1T-SnSe2: theory against experiment

### Heat capacity at 300 K
| source | value | notes |
|---|---|---|
| r2SCAN+rVV10 | 72.3 J/(K mol SnSe2) | calculated |
| experiment | 76.7 J/(mol K) | heat capacity, 298.15 K |
| experiment | 76.7 J/(mol K) | heat capacity, 298.15 K |